Computed values

Y3Ta2N6 [I4/mmm, no. 139]
functional: r2SCAN
reflectivity for light of wavelength 450 nm: 30 %
reflectivity for light of wavelength 550 nm: 23 %
reflectivity for light of wavelength 633 nm: 19 %
reflectivity for light of wavelength 650 nm: 19 %

Zr3NbRh2 [P4/mmm, no. 123]
functional: r2SCAN
reflectivity for light of wavelength 450 nm: 49 %
reflectivity for light of wavelength 550 nm: 57 %
reflectivity for light of wavelength 633 nm: 63 %
reflectivity for light of wavelength 650 nm: 64 %

LaNi2Si2 [I4/mmm, no. 139]
functional: r2SCAN
reflectivity for light of wavelength 450 nm: 40 %
reflectivity for light of wavelength 550 nm: 40 %
reflectivity for light of wavelength 633 nm: 40 %
reflectivity for light of wavelength 650 nm: 39 %

Mg5Zn4Ga [P4/mmm, no. 123]
functional: r2SCAN
reflectivity for light of wavelength 450 nm: 76 %
reflectivity for light of wavelength 550 nm: 74 %
reflectivity for light of wavelength 633 nm: 90 %
reflectivity for light of wavelength 650 nm: 91 %

Y5Zn4Al [P4/mmm, no. 123]
functional: r2SCAN
reflectivity for light of wavelength 450 nm: 51 %
reflectivity for light of wavelength 550 nm: 51 %
reflectivity for light of wavelength 633 nm: 53 %
reflectivity for light of wavelength 650 nm: 53 %

CaRh2Cu4 [I4/mmm]
functional: r2SCAN
reflectivity for light of wavelength 450 nm: 53 %
reflectivity for light of wavelength 550 nm: 55 %
reflectivity for light of wavelength 633 nm: 59 %
reflectivity for light of wavelength 650 nm: 59 %

ScPt3Zn2 [P-3m1, no. 164]
functional: r2SCAN
reflectivity for light of wavelength 450 nm: 40 %
reflectivity for light of wavelength 550 nm: 54 %
reflectivity for light of wavelength 633 nm: 65 %
reflectivity for light of wavelength 650 nm: 67 %

BaAg2SnGe [I4mm, no. 107]
functional: r2SCAN
reflectivity for light of wavelength 450 nm: 48 %
reflectivity for light of wavelength 550 nm: 43 %
reflectivity for light of wavelength 633 nm: 43 %
reflectivity for light of wavelength 650 nm: 42 %

LaYCu4 [Immm]
functional: r2SCAN
reflectivity for light of wavelength 450 nm: 42 %
reflectivity for light of wavelength 550 nm: 63 %
reflectivity for light of wavelength 633 nm: 76 %
reflectivity for light of wavelength 650 nm: 77 %

Sc12Pd6Bi [Im-3, no. 204]
functional: r2SCAN
reflectivity for light of wavelength 450 nm: 44 %
reflectivity for light of wavelength 550 nm: 54 %
reflectivity for light of wavelength 633 nm: 52 %
reflectivity for light of wavelength 650 nm: 52 %

CrFe2GaC [P4/mmm, no. 123]
functional: r2SCAN
reflectivity for light of wavelength 450 nm: 43 %
reflectivity for light of wavelength 550 nm: 46 %
reflectivity for light of wavelength 633 nm: 50 %
reflectivity for light of wavelength 650 nm: 50 %

Zr2Be2Tl [Cmmm, no. 65]
functional: r2SCAN
reflectivity for light of wavelength 450 nm: 51 %
reflectivity for light of wavelength 550 nm: 51 %
reflectivity for light of wavelength 633 nm: 50 %
reflectivity for light of wavelength 650 nm: 50 %